Simulation summary

* orthorhombic Mg2ZnTeS2 (space group Cmc21, #36): HSE06 hybrid DFT magnetic moment 0.00 μB/formula unit
* HfTi2GeO8 (space group I-42m): r2SCAN meta-GGA magnetic moment per formula unit 0.00 μB
* monoclinic HfCr2TiN2 (space group Pm, #6): DFT (PBEsol) (remark: another spin order may be lower) magnetic moment per formula unit 0.95 μB
* orthorhombic MoCrO4 (space group Cmm2, #35): DFT (PBE) total spin moment per formula unit 0.00 μB
* cubic Sr3Ca2Ge (space group P4132, #213): r2SCAN meta-GGA (remark: the magnetic order is undecided) net moment m per formula unit 1.04 μB
* tetragonal SrCu2O2 (space group I41/amd, #141): r2SCAN+rVV10 total spin moment 0.00 μB per formula unit
* monoclinic LiYbW2O8 (space group P2/c, #13): r2SCANh magnetic moment 1.00 μB/formula unit
* CsCaAu3Bi2 (space group P-3m1): r2SCAN+rVV10 net magnetic moment 0.00 μB/formula unit
* Gadox (Gd2O2S): HSE03 (remark: other calculations of this phase find no net moment) total magnetic moment per formula unit 14.0 μB
* cubic TaW (space group Fd-3m, #227): r2SCAN meta-GGA net moment per formula unit 0.00 μB
* orthorhombic Sr2Cu2In (space group Immm, #71): DFT (PBEsol) magnetic moment 0.00 μB/formula unit
* cubic Cd16TeS15 (space group Im-3m, #229): r2SCAN+rVV10 total magnetic moment per formula unit 0.00 μB
* rhombohedral NiPdO2 (space group R-3m, #166): r2SCAN meta-GGA net moment 0.00 μB/formula unit
* monoclinic Li2FeSnO4 (space group C2/c, #15): r2SCAN+U net magnetic moment 0.00 μB per formula unit
* rhombohedral CsReF6 (space group R-3, #148): DFT (PBEsol) total magnetic moment 2.0 μB per formula unit
* tetragonal TaVMn4Ga2 (space group I4/mmm, #139): PBEsol+SOC (remark: doubtful; another spin order may be lower) magnetic moment 4.73 μB/formula unit